Simulation summary

Formula, Space group, Functional, Shortest Te–O bond length [Å], Shortest Gd–O bond length [Å], Shortest Cs–O bond length [Å]
CsGdTe₃O₈, No. 148, r2SCAN, 1.85, 2.30, 3.10